Within r2SCAN+U, a (1 1 0)-oriented surface of orthorhombic Na<sub>2</sub>UO<sub>2</sub>(BO<sub>3</sub>) (space group Cmcm) (O termination above O) is found to have an outer atoms move out from slab middle (O) of -0.25 Å.

A (10-10)-oriented surface of hexagonal Pt<sub>2</sub>Sn<sub>3</sub> (space group P6<sub>3</sub>/mmc) (half a plane of Sn termination above PtSn) was studied in r2SCAN, where its outer atoms move out from slab middle (Sn) equals -0.39 Å.

Within r2SCAN, a (1 1 1)-oriented surface of full-Heusler YPd<sub>2</sub>Bi (half a plane of Bi termination above Pd) is found to have an outer atoms move out from slab middle (Bi) of -0.11 Å.

Within r2SCAN+U, a (1 0 0)-oriented surface of orthorhombic Ca<sub>2</sub>MoO<sub>4</sub> (space group Pbca) (O termination above O and Ca<sub>2</sub>Mo) is found to have an outer atoms move out from slab middle (O) of -0.13 Å.

Within r2SCAN, a (1 1 0)-oriented surface of tetragonal Mn<sub>2</sub>Ga<sub>5</sub> (space group P4/mbm) (MnGa<sub>2</sub> termination above 2 Ga) is found to have an outer atoms move out from slab middle (Mn) of -0.08 Å and an outer atoms move out from slab middle (Ga) of 0.32 Å.

The (110) surface of EuGe2 (space group Cmmm) (ending in Ge over Eu) was studied in r2SCAN, where its outer atoms move out from slab middle (Ge) equals -0.22 Å.

Within r2SCAN, a (0 0 1)-oriented surface of tetragonal MgCo<sub>2</sub>Si (space group P4/mmm) (half a plane of Mg termination above Co) is found to have an outer atoms move out from slab middle (Mg) of -0.05 Å.

Within r2SCAN, a (10-10)-oriented surface of trigonal Sr<sub>3</sub>CrTi<sub>2</sub>O<sub>9</sub> (space group P-3m1) (half a plane of O termination above SrTiO) is found to have an outer atoms move out from slab middle (O) of 0.35 Å.

Within r2SCAN, a (0 0 1)-oriented surface of orthorhombic Mg<sub>6</sub>Ge<sub>2</sub>Si (space group Immm) (Mg<sub>2</sub>Ge termination above Mg<sub>2</sub>Si) is found to have an outer atoms move out from slab middle (Mg) of -0.10 Å and an outer atoms move out from slab middle (Ge) of 0.04 Å.

The (100) surface of BaCuO2(O2) (space group P-1) (ending in O over O and O) was studied in r2SCAN, where its outer atoms move out from slab middle (O) equals -0.28 Å.

A (1 0 0)-oriented surface of akermanite dicalcium magnesium disilicate (O termination above Ca) was studied in r2SCAN, where its outer atoms move out from slab middle (O) equals -0.25 Å.

Within r2SCAN+U, a (0 1 0)-oriented surface of orthorhombic vanadium(IV) oxide (VO<sub>2</sub>) (space group Pca2<sub>1</sub>) (O termination above V, O and O) is found to have an outer atoms move out from slab middle (O) of 0.01 Å.